DFT results

According to PET-OMat-S (machine-learned potential), VCrCo<sub>6</sub> [P-6m2] has a volume of the unit cell (8 atoms) of 85.97 Å³.

At the PBEsol level, In<sub>2</sub>Ga<sub>3</sub>AlP<sub>2</sub>As<sub>4</sub> [P1] shows a volume of the unit cell (12 atoms) of 281.2 Å³.